DFT results

1. CaNiSc₄O₈ (R3m): r2SCAN+U TN 11 K, T_ord (mean field) 15 K, θCW -15 K, magnon bandwidth 3.8 meV, max. magnon speed 2.9 km s⁻¹, spin-wave velocity along the slowest direction 1.5 km s⁻¹